DFT results

## Na2Zn2Si2O7 (space group Ama2), holes
r²SCAN + spin-orbit coupling results
maximum power factor per unit relaxation time (PF/τ) at 300 K: 14 ×10¹⁰ W/(m K² s)
maximum power factor per unit relaxation time (PF/τ) at 600 K: 18 ×10¹⁰ W/(m K² s)
maximum power factor per unit relaxation time (PF/τ) at 900 K: 19 ×10¹⁰ W/(m K² s)

## Suzuki phase Li6MgBr8, holes
HSE06 + spin-orbit coupling results
maximum power factor per unit relaxation time (PF/τ) at 300 K: 14 ×10¹⁰ W/(m K² s)
maximum power factor per unit relaxation time (PF/τ) at 600 K: 30 ×10¹⁰ W/(m K² s)
maximum power factor per unit relaxation time (PF/τ) at 900 K: 42 ×10¹⁰ W/(m K² s)